Simulation summary

Q: What does spin-polarised G0W0@r2SCAN (with r2SCAN+U's spin-orbit coupling added) give for Ni₃O₄ in Cmmm, orthorhombic (start: r²SCAN)?
A: The band gap by G0W0 from r2SCAN with spin-orbit coupling is 1.27 eV, the splitting of the conduction edge between the spins by G0W0 from r2SCAN with spin-orbit coupling is 0.00 eV and the margin from the conduction edge up to the lowest empty d level by G0W0 from r2SCAN with spin-orbit coupling is 0.00 eV.